Simulation summary

Sr2Ca2Mn3O9 (Imm2) by r2SCAN+U → net magnetic moment 0.00 μB per formula unit